Computed values

At the PBE0 level, Al on Hf's site next to F on O's site in HfO2 (space group Pca21) (remark: the host may rearrange around Al_Hf–F_O(+2); the host may rearrange around Al_Hf(+1)) shows a pairing energy for Al_Hf^{+} + F_O^{+} ⇌ (Al_Hf–F_O)^{2+} (energy released on pairing) of 0.10 eV.